At the r²SCAN+rVV10 level, Si$_{4}$SeS$_{7}$ in #66 shows a cell volume of 2374 Å³ and a number of formula units Z of 8. According to PBE+U, Eu$_{2}$NiHg$_{10}$ in #139 has a cell volume of 690.3 Å³ and a number of atoms in the cell of 26. According to r2SCAN meta-GGA, epsilon1-Cu$_{3}$Ge in #59 has a volume of the unit cell (Z = 2) of 98.72 Å³ and a volume per atom of 12.34 Å³. At the MACE-MPA-0 (a learned potential that was trained on PBE), at its own relaxed structure and not DFT's level, rock-salt RbH in Fm-3m shows a volume of the unit cell of 214.8 Å³ and a number of atoms in the cell of 8. At the DFT (PBEsol) level, Bi4Ge3O12 in I-43d shows a cell volume V of 1157 Å³, a number of atoms in the cell of 76 and a volume per atom of 15.22 Å³. At the DFT (PBEsol) level, Ru4CuRh3Co6 in Pm shows a unit cell volume (14 atoms) of 171.6 Å³. According to r2SCAN meta-GGA, MoAlO$_{4}$ in #65 has a unit-cell volume of 118.2 Å³ and a number of formula units Z of 2. According to r²SCAN+rVV10, NaTlCaBr$_{6}$ in #163 has a cell volume of 565.6 Å³ and a number of formula units Z of 2. At the r2SCAN meta-GGA level, HfNi$_{2}$Zn in #225 shows a conventional cell volume (16 atoms) of 217.0 Å³ and a volume per atom of 13.56 Å³. At the PET-OMat-S (machine-learned potential) level, gamma-Sn$_{3}$N$_{4}$ shows a cell volume V of 763.2 Å³, a number of atoms in the cell of 56 and a volume per atom of 13.63 Å³. At the HSE06+D3 level, Ga2AlTe3 in C2/m shows a conventional cell volume (Z = 4) of 749.9 Å³. At the r2SCAN meta-GGA level, SrZrP2 in R-3m shows a volume of the unit cell (hexagonal axes, Z = 3) of 277.4 Å³. At the r2SCAN meta-GGA level, Ca4PNBr2 in P2/m shows a volume of the conventional unit cell of 190.0 Å³ and a number of formula units Z of 1. At the r2SCAN meta-GGA level, Cd2RuZn3 in R-3m shows a volume of the conventional unit cell (hexagonal axes) of 289.2 Å³ and a number of atoms in the cell of 18. At the LAK level, Zr2AgCu in P4mm shows a unit-cell volume (4 atoms) of 79.42 Å³. According to AM05, Hf$_{5}$Si$_{3}$ in #193 has a cell volume V of 288.3 Å³, a number of formula units Z of 2 and a volume per atom of 18.02 Å³.